crystal  space group  method  mean Ga-site bond distance (CN = 6) [Å]
ScGe2GaSeS4  Cm  GGA-PBEsol  2.570